Simulation summary

At the r2SCAN+rVV10 level, a-Zr₀.₅₂Al₀.₂₄Si₀.₁₉Hf₀.₀₅OxNy (N/(N+O) = 0.36) (remark: a learned potential made the glass) shows a Cahill-Pohl minimum thermal conductivity at 300 K of 1.2 W/(m K), a Cahill-Pohl minimum thermal conductivity at high temperature of 1.4 W/(m K), a longitudinal speed of sound of 6.61 km/s and a transverse speed of sound of 3.56 km/s.
According to r2SCAN+rVV10, a-La₂O₃-Al₂O₃-HfO₂ (31.9 mol% HfO₂ and 17.6 mol% Al₂O₃, balance La₂O₃) (remark: a learned potential made the glass) has a Cahill-Pohl minimum thermal conductivity at 300 K of 0.78 W/(m K), a Cahill-Pohl minimum thermal conductivity at high temperature of 0.85 W/(m K), a longitudinal speed of sound of 4.60 km/s and a transverse speed of sound of 2.35 km/s.
At the r2SCAN+rVV10 level, amorphous Si88Zr12 oxynitride with 83% N (remark: a learned potential made the glass) shows a Cahill-Pohl minimum thermal conductivity at 300 K of 1.5 W/(m K), a Cahill-Pohl minimum thermal conductivity at high temperature of 2.0 W/(m K), a longitudinal speed of sound of 8.75 km/s and a transverse speed of sound of 4.92 km/s.
According to r2SCAN+rVV10, a-Ge₄₄Se₂₈Te₂₈ (remark: a learned potential made the glass; its conductivities tend to be high) has a Cahill-Pohl minimum thermal conductivity at 300 K of 0.33 W/(m K), a Cahill-Pohl minimum thermal conductivity at high temperature of 0.33 W/(m K), a longitudinal speed of sound of 2.67 km/s and a transverse speed of sound of 1.50 km/s.
According to r2SCAN+rVV10, amorphous Ge25Sb17As14Se44 (remark: a learned potential made the glass; its conductivities tend to be high) has a Cahill-Pohl minimum thermal conductivity at 300 K of 0.32 W/(m K), a Cahill-Pohl minimum thermal conductivity at high temperature of 0.33 W/(m K), a longitudinal speed of sound of 2.60 km/s and a transverse speed of sound of 1.44 km/s.
According to r2SCAN+rVV10, amorphous La₂O₃/B₂O₃-doped SiO₂ (18.2 mol% La₂O₃ and 3 mol% B₂O₃) (remark: a learned potential made the glass) has a Cahill-Pohl minimum thermal conductivity at 300 K of 0.86 W/(m K), a Cahill-Pohl minimum thermal conductivity at high temperature of 0.95 W/(m K), a longitudinal speed of sound of 4.76 km/s and a transverse speed of sound of 2.58 km/s.
At the r2SCAN+rVV10 level, a-SiO₂-Li₂O-SrO (28.6 mol% SrO and 14.3 mol% Li₂O, balance SiO₂) (remark: a learned potential made the glass) shows a Cahill-Pohl minimum thermal conductivity at 300 K of 0.97 W/(m K), a Cahill-Pohl minimum thermal conductivity at high temperature of 1.1 W/(m K), a longitudinal speed of sound of 5.33 km/s and a transverse speed of sound of 2.91 km/s.
According to r2SCAN+rVV10, a-Al₂O₃-SiO₂-MgO (35 mol% SiO₂ and 25.2 mol% MgO, balance Al₂O₃) (remark: a learned potential made the glass) has a Cahill-Pohl minimum thermal conductivity at 300 K of 1.3 W/(m K), a Cahill-Pohl minimum thermal conductivity at high temperature of 1.7 W/(m K), a longitudinal speed of sound of 7.42 km/s and a transverse speed of sound of 4.00 km/s.